Computed values

r²SCAN run on CmPtAs in P6̄m2 finished: computed band gap in the presence of spin-orbit coupling = 0.00 eV
HSE12s run on Ru₄Nb₃Ta (110) surface in P4/mmm, 6.4-Å-thick slab finished: work function φ = 4.62 eV